DFT-r2SCAN run on Ag4Hg4V3O12(AsO4) (space group No. 3) finished: total magnetic moment = 0.00 μB/formula unit
PBEsol+SOC run on MnCoIrSn (space group No. 47) (remark: another spin order may be lower) finished: magnetic moment per formula unit = 4.56 μB
DFT-r2SCAN run on BaGaGe (space group P-6m2) finished: total magnetic moment = 0.00 μB/formula unit
r2SCAN+rVV10 run on Ti3CTe (space group P4/nmm) (remark: the magnetic order is undecided) finished: net magnetic moment = 1.19 μB/formula unit
DFT-r2SCAN run on V2NiAl (space group No. 123) finished: magnetic moment per formula unit = 0.00 μB
r2SCAN+rVV10 run on InGe2Te3 (space group No. 71) finished: total spin moment = 0.00 μB per formula unit
r2SCAN+rVV10 run on Mg4BeSe5 (space group No. 82) finished: magnetic moment per formula unit = 0.00 μB
TPSS run on Mg2Cu3O5 (space group No. 119) (remark: another spin order may be lower) finished: magnetic moment per formula unit = 1.54 μB
DFT-PBE run on Zr3Mn2Ge6 (space group No. 59) (remark: another spin order may be lower) finished: magnetic moment = 4.0 μB/formula unit
r2SCAN+rVV10 run on TlNb2S4 (space group No. 166) (remark: the magnetic order is undecided) finished: net magnetic moment = 0.41 μB per formula unit
DFT-r2SCAN run on K2BaGe4B14N14 (space group No. 1) finished: total spin moment = 0.00 μB/formula unit
r2SCAN+rVV10 run on sulvanite-type Cu3TaSe4 finished: magnetic moment per formula unit = 0.00 μB
DFT-r2SCAN run on Rb2Ta4O11 (space group No. 164) finished: net moment per formula unit = 0.00 μB
DFT-r2SCAN run on ScCo2Pt (space group No. 6) (remark: the magnetic order is undecided) finished: net magnetisation per formula unit = 3.45 Bohr magnetons
r2SCAN+rVV10 run on Co3Pd (space group P-6m2) finished: magnetic moment = 5.84 μB/formula unit
r2SCAN+U run on Al2VO5 (space group No. 63) (remark: the magnetic order is undecided) finished: total spin moment = 1.00 μB/formula unit
SCAN run on Mn6SnGeC2 (space group No. 123) (remark: another spin order may be lower) finished: magnetic moment per formula unit = 12.23 μB
DFT-HSE06 run on Mn2RhAuSb2 (space group No. 115) (remark: another spin order may be lower) finished: total magnetic moment = 8.62 μB/formula unit
DFT-HSE06 run on RbCa2Mo2O8(OH)·H2O (space group No. 9) finished: magnetic moment per formula unit = 0.00 μB
PBE+U run on Gd2Au2Al6Si3 (space group No. 107) (remark: another spin order may be lower) finished: total spin moment per formula unit = 14.61 μB
DFT-r2SCAN run on Ca5Au2Sb (space group I4/mcm) finished: magnetic moment = 0.4 μB/formula unit
DFT-r2SCAN run on V3GaB5 (space group P-3m1) finished: total magnetic moment = 0.00 μB per formula unit
WC run on Cs2LiMnI6 (space group P-3m1) (remark: another spin order may be lower) finished: total spin moment = 4.00 μB/formula unit
DFT-r2SCAN run on Mn2NiAl3 (space group No. 123) finished: magnetic moment = 0.00 μB per formula unit
DFT-PBE run on MgWO4 (space group No. 5) finished: magnetic moment = 0.00 μB per formula unit
RPBE run on Mn2BiBr (space group No. 156) finished: total magnetic moment = 0.00 μB per formula unit
DFT-HSE06 run on Li2MoN2 (space group No. 164) finished: total spin moment per formula unit = 0.34 μB
DFT-r2SCAN run on HfSnO4 (space group No. 31) finished: total magnetic moment = 0.00 μB per formula unit
DFT (LDA) run on cubic ZrCuF6 (space group Fm-3m) finished: total spin moment = 1.00 μB/formula unit
DFT-r2SCAN run on Y6Ti17O43 (space group F-43m) finished: total magnetic moment per formula unit = 0.00 μB
DFT-PBE run on CsMoF4 (space group No. 53) finished: net moment per formula unit = 0.00 μB
DFT (LDA) run on Mn3N2 (space group No. 167) (remark: other calculations of this phase find no net moment) finished: magnetic moment per formula unit = 4.93 μB